{"compound": "monoclinic ordered CdSnSb0.5As1.5", "space_group": "C2", "system": "Ag substitutional on Cd (AgCd)", "method": "a hydrogen-like model (on r2SCAN+rVV10's band mass)", "remark": "a hydrogen-like estimate", "depth of the defect's deepest level from the nearer band edge [eV]": 0.09, "silver acceptor depth relative to the valence band edge [eV]": 0.10}
{"compound": "orthorhombic Ga6AlP3As4", "space_group": "Imm2", "method": "PET-MAD-S 1.6 (machine-learned potential)", "θD from elastic constants [K]": 365.3}
{"compound": "hP6-tungsten diboride", "system": "copper dissolved at low concentration", "method": "r2SCAN", "solution energy of Cu relative to its pure element [eV]": 2.56, "dissolution energy of copper at saturation [eV]": 2.56, "Cu impurity relaxation volume Ω_rel [Å^3]": -2.1, "heat of solution at saturation minus that from the element [eV]": 0.00}
{"compound": "ordered Hf0.5Zr0.5O2", "space_group": "P-1", "system": "hole transport", "method": "HSE06 + spin-orbit coupling", "peak relaxation-time-normalized power factor at room temperature [×10¹⁰ W/(m K² s)]": 15, "peak relaxation-time-normalized power factor at 600 K [×10¹⁰ W/(m K² s)]": 28, "peak relaxation-time-normalized power factor at 900 K [×10¹⁰ W/(m K² s)]": 40}